First-principles data

Within r²SCAN with HSE06 band edges, a substitutional iron impurity at the hafnium site in ordered Hf₀.₈₇₅Zr₀.₁₂₅O₂ in P-1 (2i Wyckoff site with reduced coordinates (0.33, 0.59, 0.47)) (remark: further charges may be stable) is found to have a zero phonon line (hole capture at charge -2) of 3.65 eV, a relaxation energy (hole capture at charge -2) of 0.82 eV, a mean phonon energy (hole capture at charge -2) of 71 meV, a lower bound on the Huang Rhys factor (hole capture at charge -2) of 11.5, a classical barrier to nonradiative capture (hole capture at charge -2) of 2.45 eV and an emission peak if radiative (hole capture at charge -2) of 2.83 eV.

A substitutional oxygen impurity at the arsenic site in CuAu-I ordered In₀.₅Ga₀.₅As in P-4m2 was studied in r²SCAN+rVV10 with HSE06 band edges, where its zero phonon line (hole capture at charge -1) equals 0.40 eV, its relaxation energy (hole capture at charge -1) equals 0.33 eV, its mean phonon energy (hole capture at charge -1) equals 18 meV, its lower bound on the Huang Rhys factor (hole capture at charge -1) equals 18.2 and its classical barrier to nonradiative capture (hole capture at charge -1) equals 0.00 eV.

Within r²SCAN with HSE06 band edges, antisite potassium on the magnesium sublattice in KMgP₃O₉ in P-6c2 (remark: further charges may be stable) is found to have a zero phonon line (electron capture at charge 0) of 5.31 eV, a relaxation energy (electron capture at charge 0) of 1.39 eV, a mean phonon energy (electron capture at charge 0) of 88 meV, a lower bound on the Huang Rhys factor (electron capture at charge 0) of 15.8, a classical barrier to nonradiative capture (electron capture at charge 0) of 2.74 eV and an emission peak if radiative (electron capture at charge 0) of 3.91 eV.

Within r²SCAN with HSE06 band edges, interstitial O in Al11O15N in P1 is found to have a zero phonon line (hole capture at charge -1) of 3.10 eV, a relaxation energy (hole capture at charge -1) of 2.44 eV, a mean phonon energy (hole capture at charge -1) of 37 meV, a lower bound on the Huang Rhys factor (hole capture at charge -1) of 66.3 and a classical barrier to nonradiative capture (hole capture at charge -1) of 0.04 eV.

Within DD-RSH-CAM, a substitutional tungsten impurity at the niobium site in wolframite-type ScNbO₄ in P2/c is found to have a zero phonon line (hole capture at charge 0) of 4.42 eV, a relaxation energy (hole capture at charge 0) of 1.07 eV, a mean phonon energy (hole capture at charge 0) of 93 meV, a lower bound on the Huang Rhys factor (hole capture at charge 0) of 11.5, a classical barrier to nonradiative capture (hole capture at charge 0) of 2.62 eV and an emission peak if radiative (hole capture at charge 0) of 3.35 eV.

Within r²SCAN+rVV10 with HSE06 band edges, an arsenic-site vacancy in MgBeSn₂As₄ in I-4 is found to have a zero phonon line (electron capture at charge 0) of 0.78 eV, a relaxation energy (electron capture at charge 0) of 0.24 eV, a mean phonon energy (electron capture at charge 0) of 22 meV, a lower bound on the Huang Rhys factor (electron capture at charge 0) of 10.8, a classical barrier to nonradiative capture (electron capture at charge 0) of 0.31 eV and an emission peak if radiative (electron capture at charge 0) of 0.54 eV.

Within r²SCAN+rVV10 with HSE06 band edges, a substitutional nitrogen impurity at the selenium site in MgGa₂Se₂S₂ in R-3m is found to have a zero phonon line (electron capture at charge 0) of 1.76 eV, a relaxation energy (electron capture at charge 0) of 0.57 eV, a mean phonon energy (electron capture at charge 0) of 33 meV, a lower bound on the Huang Rhys factor (electron capture at charge 0) of 17.3, a classical barrier to nonradiative capture (electron capture at charge 0) of 0.63 eV and an emission peak if radiative (electron capture at charge 0) of 1.19 eV.

A substitutional sodium impurity at the barium site in KBaYSi₂O₇ in P2₁/c was studied in r²SCAN with HSE06 band edges (remark: further charges may be stable), where its zero phonon line (electron capture at charge 0) equals 5.25 eV, its relaxation energy (electron capture at charge 0) equals 1.44 eV, its mean phonon energy (electron capture at charge 0) equals 62 meV, its lower bound on the Huang Rhys factor (electron capture at charge 0) equals 23.3, its classical barrier to nonradiative capture (electron capture at charge 0) equals 2.51 eV and its emission peak if radiative (electron capture at charge 0) equals 3.81 eV.